## HfZrCoNi (Amm2)
r2SCAN meta-GGA results
lowest ω_opt(Γ) (< 0 if imaginary): 106.3 1/cm

## GaBP2 (P-4m2), +0.5% uniaxial strain along [001]
r2SCAN meta-GGA results
lowest ω_opt(Γ) (< 0 if imaginary): 182.6 1/cm
lattice thermal conductivity (κxx + κyy + κzz)/3 at room temperature: 80.11 W/(m·K)
phonon thermal conductivity perpendicular to the c-axis at room temperature: 87.71 W/(m·K)
phonon thermal conductivity along the c-axis at room temperature: 64.90 W/(m·K)
average κL at room temperature (isotopically pure): 87.13 W/(m·K)

## YLu2F3Br6 (C2/m), +0.5% uniaxial strain along [001]
r2SCAN+D3(BJ) results
lowest ω_opt(Γ) (< 0 if imaginary): 41.09 1/cm

## YSH (P63/mmc), (11-20) biaxial strain, ε∥ = +2%, ε⊥ = 0
HSE06 hybrid DFT results
lowest ω_opt(Γ) (< 0 if imaginary): 114.4 1/cm